Simulation summary

## trigonal Cr$_4$Mn$_3$AlB$_{16}$ in P3m1, #156
revTPSS results
atomic volume: 7.8 Å^3/atom